First-principles data

When Ag2 Al1 Ca8 [C2/m, no. 12] is calculated with r2SCAN, the interband ε2 (0.5 eV) is 87, the interband ε2 (0.75 eV) is 59, the interband ε2 (1 eV) is 36, the interband ε2 (1.25 eV) is 23, the interband ε2 (1.5 eV) is 15 and the interband ε2 (2 eV) is 8.9.
When Cu1 In1 Se2 Te1 Zr1 [Cmcm, no. 63] is calculated with r2SCAN+rVV10, the interband ε2 (0.5 eV) is 3.6, the interband ε2 (0.75 eV) is 3.9, the interband ε2 (1 eV) is 5.0, the interband ε2 (1.25 eV) is 4.7, the interband ε2 (1.5 eV) is 6.7 and the interband ε2 (2 eV) is 17.